formula & symmetry & functional & result \\
\hline
rhombohedral Ag₂TeBr₆ & R3̄, rhombohedral & r²SCAN+D4 & volume of the conventional unit cell (hexagonal axes) 799.7 Å³; number of atoms in the cell 27 \\
B2 RuTa & - & GGA-PBEsol & volume of the conventional unit cell (2 atoms) 31.00 Å³ \\